Computed values

With DFT-r2SCAN, we obtain for BaNi4Sb12 (Im-3) an electron occupation of the 5p subshell per antimony atom of 3.4 and a DOS-weighted average of E − EF over occupied Sb 5p states of -3.56 eV. With DFT-r2SCAN, we obtain for GaPu (Immm, no. 71) a R at λ = 450 nm of 52 %, a R at λ = 550 nm of 55 %, a R at λ = 633 nm of 58 % and a R at λ = 650 nm of 58 %. Calculations on PtCuSbO6 (P-31c, no. 163) with DFT-HSE06 yield a theoretical smallest direct gap of 0.29 eV. With MN12-SX, we obtain for CdPb3Te3S (Pmmm, no. 47) a theoretical E_gap of 0.42 eV. With DFT-r2SCAN, we obtain for a (021) slab of Ti (Cmcm, no. 63) (terminated by Ti over Ti and Ti) a WF of 3.96 eV. Experimentally, Ti (hcp, P63/mmc) has a work function of 4.33 eV. Calculations on Y4Ca2Sb3N2 (I4/mmm, no. 139) with r2SCAN+rVV10 yield a volume-normalized absorption cross section of a small nanosphere in water (400–700 nm) of 8.6 μm²/μm³ and a volume-normalized absorption cross section of a small nanosphere in water (700–1350 nm) of 4.2 μm²/μm³. With r2SCAN+rVV10, we obtain for Cd5MgCl12 (C2/m, no. 12) a Mg–Cl nearest-neighbor distance of 2.52 Å and a Cd–Cl nearest-neighbor distance of 2.63 Å. With r2SCAN+rVV10, we obtain for Ga2HgPo4 (I-4, no. 82) a hull distance of 0.0 meV/atom, a cohesive energy per atom of 2.55 eV/atom, a mass density of 8.07 g cm⁻³ and a formation energy per atom including spin-orbit coupling of -0.112 eV/atom. Calculations on Ga3AgCa2 (Cm, no. 8) with DFT-r2SCAN yield a bulk modulus K of 57 GPa. With DFT-r2SCAN, we obtain for CuNiZr2 (Pm, no. 6) a Vzz(Ni) of 3.78 ×10²¹ V/m², an asymmetry parameter η of the Ni EFG tensor of 0.13, an absolute value of eQV_zz/h at the nickel nucleus of 14.8 MHz, a highest nuclear quadrupole resonance frequency of nickel of 7.42 MHz, a Vzz(Cu) of 4.97 ×10²¹ V/m² and an asymmetry parameter η of the Cu EFG tensor of 0.02. Calculations on CuDy2RbSeS3 (Cmcm, no. 63) with DFT-HSE06 (remark: 4f levels left out) yield a theoretical smallest direct gap of 1.85 eV. With DFT-r2SCAN, we obtain for Mg5Rh2Pd (Pbam) a R at λ = 450 nm of 56 %, a R at λ = 550 nm of 54 %, a R at λ = 633 nm of 52 % and a R at λ = 650 nm of 51 %. Calculations on YDyLi2S4 (P2/m, no. 10) with r2SCAN shifted to the HSE06 gap (remark: 4f levels left out) yield an E_onset (direct absorption, α = 1/μm) of 3.86 eV, a theoretical onset energy in excess of the band gap Eg of 0.99 eV, an E_onset (direct absorption, α = 10/μm) of 3.92 eV, an α_dir(589 nm) of 0.00 per μm and a maximum theoretical PV efficiency for a 0.5-micrometer-thick absorber (direct absorption only) of 0.1 %. Calculations on LuTi2Ir2 (I4/mmm) with DFT-r2SCAN yield an E_form of -0.89 eV/atom. Calculations on Cu2CaAs2 (I4/mmm, no. 139) with DFT-r2SCAN yield a Re(ε) at 633 nm of -1.6 and an imaginary part of the relative permittivity at 633 nm of 8.9. With r2SCAN+rVV10, we obtain for C10H8Br2Fe (P21, no. 4) (under 4 GPa) a theoretical E_gap of 3.09 eV.